DFT results

Within r²SCAN with spin–orbit coupling, K2AgBi in Cmcm (remark: The undoped crystal's own electrons and holes change the coefficient by 10 μV/K or more up to 10¹⁸ per cm³ at 900 K, and the second set's often at heavier doping and lower temperature too. Those values hang on the gap, and on giving electrons and holes the same relaxation time. r2SCAN usually makes a gap too narrow. HSE06 gives these bands a gap of 1.12 eV) is found to have an intrinsic conductivity per unit relaxation time (σ/τ) at T = 600 K of 0.00033 ×10¹⁸ per Ω m s and an intrinsic conductivity per unit relaxation time (σ/τ) at T = 900 K of 0.017 ×10¹⁸ per Ω m s.
Within r²SCAN with spin–orbit coupling, β-SnS in Cmcm (remark: The undoped crystal's own electrons and holes change the coefficient by 10 μV/K or more up to 10¹⁸ per cm³ at 600 K and up to 10¹⁹ at 900 K, and the second set's often at heavier doping and lower temperature too. Those values hang on the gap, and on giving electrons and holes the same relaxation time. r2SCAN usually makes a gap too narrow. HSE06 gives these bands a gap of 0.55 eV) is found to have a relaxation-time-normalized electrical conductivity of the undoped crystal parallel to the c axis at 300 K of 0.0059 ×10¹⁸ per Ω m s, a relaxation-time-normalized electrical conductivity of the undoped crystal parallel to the c axis at 600 K of 0.31 ×10¹⁸ per Ω m s and a relaxation-time-normalized electrical conductivity of the undoped crystal parallel to the c axis at 900 K of 1.5 ×10¹⁸ per Ω m s.
B1 indium nitride was studied in HSE06 with spin–orbit coupling, where its intrinsic conductivity per unit relaxation time (σ/τ) at T = 600 K equals 0.0019 ×10¹⁸ per Ω m s and its intrinsic conductivity per unit relaxation time (σ/τ) at T = 900 K equals 0.069 ×10¹⁸ per Ω m s.
DyMgIn in P-62m was studied in r²SCAN with spin–orbit coupling (remark: The undoped crystal's own electrons and holes change the coefficient by 10 μV/K or more up to 10²⁰ per cm³ at 300 K, up to 10²¹ at 600 K and up to 10²¹ at 900 K, and the second set's often at heavier doping and lower temperature too. Those values, of which some even have their sign reversed, hang on the overlap, and on giving electrons and holes the same relaxation time. r2SCAN can close a real gap. In the DFT code and without spin-orbit coupling, HSE06 gives these bands no gap), where its intrinsic conductivity per unit relaxation time (σ/τ) at T = 300 K equals 61 ×10¹⁸ per Ω m s, its intrinsic conductivity per unit relaxation time (σ/τ) at T = 600 K equals 61 ×10¹⁸ per Ω m s and its intrinsic conductivity per unit relaxation time (σ/τ) at T = 900 K equals 63 ×10¹⁸ per Ω m s.